Calculations on rhombohedral HgZnTe2 [R3m, No. 160] with PET-OMAD-S (machine-learned potential) yield a unit cell volume (hexagonal axes) of 750.0 Å³, a number of formula units Z of 6 and a volume per atom of 31.25 Å³.
Calculations on hexagonal YAlO3 [P63/mmc] with HSEsol yield a unit cell volume (Z = 2) of 114.8 Å³ and a volume per atom of 11.48 Å³.
With r2SCAN+U, we obtain for Fe4O2(O3)(AsO4)3(O2)2 [Cmm2] a volume of the unit cell of 1043 Å³, a number of formula units Z of 2 and a volume per atom of 18.62 Å³.
Calculations on monoclinic SnP2O7 [P21/c, No. 14] with HSE06 yield a unit cell volume of 533.2 Å³ and a number of atoms in the cell of 40.
Calculations on triclinic CoVO3 [P-1, No. 2] with r2SCAN+U yield a cell volume of 100.8 Å³ and a number of atoms in the cell of 10.
Calculations on tetragonal Bi2CrCoO6 [P4mm, No. 99] with SevenNet-0 (machine-learned potential) yield a volume of the unit cell (Z = 1) of 121.9 Å³ and a volume per atom of 12.19 Å³.
Calculations on monoclinic CdZn4S4Te [C2, No. 5] with r2SCAN yield a unit-cell volume of 445.2 Å³ and a number of formula units Z of 2.
With PBEsol, we obtain for rhombohedral Sn2Si3Ge5 [R3m, No. 160] a unit cell volume (hexagonal axes) of 721.6 Å³, a number of formula units Z of 3 and a volume per atom of 24.05 Å³.
Calculations on tetragonal Rh2MgIn [P4/mmm, No. 123] with r2SCAN yield a unit cell volume of 62.39 Å³ and a number of atoms in the cell of 4.
With PBEsol, we obtain for trigonal Mn9SiGe2 [P-3m1, No. 164] a cell volume of 137.0 Å³, a number of atoms in the cell of 12 and a volume per atom of 11.41 Å³.
With PET-OMAD-S (machine-learned potential), we obtain for orthorhombic Cd2SnO4 a unit cell volume of 177.6 Å³ and a number of atoms in the cell of 14.
Calculations on cubic RuAgO3 [Fd-3m, No. 227] with MACE-MPA-0 (machine-learned potential) yield a volume of the conventional unit cell (80 atoms) of 1063 Å³.